Compound & Space group & Functional & Remark & Highest-frequency Γ mode without LO–TO splitting [cm^-1] \\
\hline
MgAlTiS4 & Imma & r2SCAN & has imaginary modes; without LO-TO splitting & 397 \\